BEEF-vdW gives K₄Ge(P₂S₆)₂ (space group C2/c) a cell parameter a of 12.647 Å, a unit-cell parameter b of 8.067 Å, a lattice parameter c of 23.819 Å and a unit cell parameter beta of 100.89 °. r²SCAN gives Rh2O3(II)-type In₂O₃ an ε_s of 13.5. r2SCAN+U gives Ba2MoF7 (space group P1) a ⟨q_Bader⟩(Ba) of 1.74 e, a ⟨q_Bader⟩(Mo) of 2.13 e and a ⟨q_Bader⟩(F) of -0.80 e. r²SCAN predicts that YScMg (space group Cmcm) has an ε_2^inter(3 eV) of 8.0 and an ε_2^inter(5 eV) of 4.0. r²SCAN predicts that TaNbN2 (space group Pmma) (3 + 3 superlattice) has a computed band gap E_g of 0.00 eV. r²SCAN gives BeCdGe2P4 (space group I-4) (at 300 K) a phonon thermal conductivity (κ_ph) of 20 W/m·K, a monoisotopic lattice thermal conductivity of 22 W/m·K, a κ_lat (grain size 100 nm) of 6.1 W/m·K, a phonon thermal diffusivity of 11 mm²/s, an isochoric heat capacity per unit volume of 1.77 MJ/(m³ K) and a heat-capacity-weighted phonon–phonon linewidth in per cent of frequency of 0.48. r2SCAN+U predicts that RbNpSbO6 (space group Imma) has an unsigned quadrupole coupling constant (QCC) of Sb of 75.6 MHz and a highest ν_NQR(Sb) of 22.7 MHz. HSE06 with spin–orbit coupling gives electron carriers in In₂SeS (space group R3m) a (S²σ/τ)_max at T = 300 K of 21 ×10¹⁰ W/(m K² s), a (S²σ/τ)_max at T = 600 K of 66 ×10¹⁰ W/(m K² s) and a (S²σ/τ)_max at T = 900 K of 110 ×10¹⁰ W/(m K² s).